formula, symmetry, functional, cell volume [Å³], number of formula units Z
hexagonal TePBr, No. 187, PBE+D3(BJ), 141.7, 2